Computed values

r2SCAN+rVV10 run on (0001) RaB2O4 surface (space group R-3c) finished: surface formation energy = 0.6 J/m²
r²SCAN run on (100) elemental manganese surface (space group P4132), terminated by 2 Mn over Mn finished: surface formation energy = 1.9 J/m²
r2SCAN+rVV10 shifted to the HSE06 gap run on Sn2CuTeS3 (space group R-3m) finished: calculated offset of the absorption onset above the band gap = 0.69 eV, direct optical absorption onset E_onset at 10 μm⁻¹ = 1.45 eV, optical absorption coefficient for vertical transitions at a wavelength of 589 nm = 15 per μm, η_max of an ideal 0.5 μm thick solar cell (direct transitions only) = 8.1 %
r²SCAN run on AlGaScN3 (space group P63mc), phosphorus-on-nitrogen substitution (P_N) (next to 3 Al and 1 Sc), 1 in 18 finished: a-axis lattice constant = 3.296 Å, c = 15.89 Å, average distance from the impurity site to the 4 nearest atoms = 2.383 Å, ΔV_atom/V_atom = 3.429 %
r²SCAN run on IrLaGe (space group I41md) finished: mean Bader charge on lanthanum atoms = 1.62 e, mean Bader charge on iridium atoms = -1.38 e, mean Bader charge on germanium atoms = -0.24 e
r2SCAN+rVV10 run on BiInBa2O (space group P21/m), at 300 K finished: cubic anharmonic force as a percentage of the harmonic force at classical thermal displacements = 23, four-phonon percentage of the total scattering rate of heat-carrying phonons = 8, tunnelling contribution as a percentage of thermal conductivity = 3
r2SCAN + SOC run on CrFe4Pt (space group F-43m) finished: spin magnetisation = 1.09 T
r²SCAN run on Ga2MnSeS3 (space group P1) finished: elastic constant C44 = 35.3 GPa, elastic constant C55 = 35.5 GPa, elastic constant C66 = 29.9 GPa, elastic constant C14 = 0.7 GPa, elastic constant C15 = -2.5 GPa, elastic constant C16 = 3.8 GPa
r2SCAN shifted to the HSE06 gap run on AgPdTi2F11 (space group C2/m) finished: refractive index n (λ → ∞) = 1.72, electronic contribution to the dielectric constant = 2.95, index of refraction n for 589 nm light = 1.77, birefringence in the long-wavelength limit = 0.120, 589 nm birefringence = 0.168, Abbe's number = 13
r2SCAN+SOC run on L12 NiPt3 (space group Pm-3m) (remark: doubtful) finished: magnetic moment = 0.4 μ_B/atom
r²SCAN run on Zn6PdCa2 (space group P-3m1) finished: Ca-site V_zz = 0.69 ×10²¹ V/m², η_Q(Ca) = 0.00, magnitude of C_Q(Ca) = 0.685 MHz, Ca NQR frequency ν_NQR (highest line) = 0.147 MHz, Pd-site V_zz = -0.33 ×10²¹ V/m², η_Q(Pd) = 0.00
r2SCAN with HSE06 band edges run on Ti2O9P2 (space group P-1), tantalum-on-titanium substitution (Ta_Ti), site 2i at 0.28 0.77 0.15 (remark: further charges may be stable) finished: zero-phonon line for hole capture in charge state 0 = 3.54 eV, reorganisation energy λ for hole capture by a centre of charge 0 = 1.17 eV, mean phonon energy ħω for hole capture at q = 0 = 104 meV, Huang–Rhys factor S (lower bound, hole capture, q = 0) = 11.3, ΔE_b (classical, nonradiative hole capture, q = 0) = 1.19 eV, photoluminescence peak energy for radiative recombination of a valence-band hole with the defect in charge state 0 = 2.37 eV